Computed values

| Formula | Space group | Theory | Remark | Result |
|---|---|---|---|---|
| rhombohedral Hf3Co8Ga | R3m, #160 | r²SCAN | the magnetic order is undecided | magnetic moment per formula unit 9.29 μB |
| hexagonal VPd3 | P63/mmc, #194 | rVV10 | other calculations of this phase find no net moment | net moment 1.12 μB per formula unit |
| orthorhombic BaMnS2 | Cmcm, #63 | r2SCAN+rVV10 | - | net moment per formula unit 0.00 μB |
| hexagonal VTaSi2 | P-6m2, #187 | GGA-PBEsol | doubtful; another spin order may be lower | total magnetic moment 0.76 μB per formula unit |
| YNiSb | F-43m | r2SCAN+rVV10 | - | net moment 0.00 μB per formula unit |
| monoclinic CaWO4 | P2/c, #13 | r2SCAN+U | - | magnetic moment per formula unit 0.00 μB |
| monoclinic Sr3N2H4 | C2/m, #12 | r²SCAN | - | magnetic moment 0.00 μB/formula unit |
| lacunar spinel GaMo4S8 | F-43m, #216 | MS2 | - | net magnetic moment 1.00 μB/formula unit |
| Gd2H4Te | R-3m | r²SCAN | - | total magnetic moment 0.00 μB per formula unit |
| TiTaN | P3m1 | r²SCAN | - | total magnetic moment 0.00 μB per formula unit |
| rhombohedral Gd2C | R-3m, #166 | PBEsol+SOC | - | magnetic moment per formula unit 15.17 μB |
| tetragonal MgV2SiO8 | I-42d, #122 | r2SCAN+U | - | total magnetic moment per formula unit 0.00 μB |
| Cd2SiO4 | Fd-3m | r2SCAN+rVV10 | - | total spin moment 0.00 μB/formula unit |
| monoclinic TlCdVCl6 | C2/c, #15 | r2SCAN+U+rVV10 | - | total magnetic moment 0.00 μB/formula unit |
| monoclinic Cu2Ge3O8 | C2/m, #12 | r2SCAN+D3(BJ)-ATM | not the ground state | net magnetic moment 2.00 μB per formula unit |
| orthorhombic Sm2GeB2O8 | Pbcn, #60 | r²SCAN | 4f moments left out | magnetic moment 0.00 μB/formula unit |
| PbF2 | P42/mnm | HSE | - | total spin moment 0.00 μB/formula unit |
| double perovskite Ba2CdReO6 | - | GGA-PBEsol | - | magnetic moment 0.98 μB per formula unit |
| orthorhombic CeNiC2 | Amm2, #38 | LDA | - | net magnetic moment 0.00 μB/formula unit |
| trigonal Cs2CaMnBr6 | P-3m1, #164 | r2SCAN+U+rVV10 | - | total magnetic moment per formula unit 0.00 μB |
| L10 PdZn | - | r²SCAN | - | magnetic moment per formula unit 0.00 μB |
| trigonal CsMnOsO6 | P312, #149 | MS-PBEl | another spin order may be lower | total spin moment per formula unit 3.98 μB |
| CaCl2-type VO2 | - | GGA-PBEsol | another spin order may be lower | net magnetic moment 1.00 μB per formula unit |
| rhombohedral BeSe | R3m, #160 | HSE06+D3 | - | total magnetic moment 0.00 μB/formula unit |